Simulation summary

WTe₂, tantalum substituting for tungsten in a sheet, 25% Ta by DFT (PBEsol) -> separation of the outermost nuclei along the surface normal 3.755 angstrom, mean dopant–neighbour distance over the 6 closest atoms 2.769 angstrom, relative change in area per atom 1.028 %